First-principles data

orthorhombic Zn3HfPN5 (No. 33) by r2SCAN+rVV10 → unit cell volume (40 atoms) 458.4 Å³, volume per atom 11.46 Å³
zinc-blende carborundum by RPBE → unit cell volume (8 atoms) 85.40 Å³
monoclinic CsFeI3 (No. 15) by r2SCAN+U+rVV10 → unit cell volume 772.4 Å³, number of atoms in the cell 20
zincospiroffite (Zn2Te3O8) by PBE0 → unit cell volume (52 atoms) 786.2 Å³, volume per atom 15.12 Å³
orthorhombic NbV2Si6 (No. 21) by r²SCAN → volume of the unit cell (18 atoms) 238.5 Å³, volume per atom 13.25 Å³
orthorhombic Ba2HgS5 (No. 62) by rev-vdW-DF2 → volume of the unit cell 874.6 Å³, number of formula units Z 4
gallium beta-alumina (GaAl11O17) by r²SCAN → unit cell volume (Z = 2) 616.5 Å³
Na2Te (Fm-3m) by PW91 → unit-cell volume (Z = 4) 393.8 Å³
monoclinic Ag5SbO4 (No. 12) by r²SCAN → unit cell volume (20 atoms) 283.6 Å³
trigonal Sc6Nb3C8 (No. 162) by r²SCAN → unit-cell volume (Z = 1) 218.1 Å³
tetragonal CuAg2Al (No. 139) by PET-MAD-S 1.6 (machine-learned potential) → unit cell volume (Z = 2) 120.6 Å³
antifluorite dimagnesium germanide by r2SCAN+D3(BJ) → unit cell volume (Z = 4) 251.9 Å³, volume per atom 20.99 Å³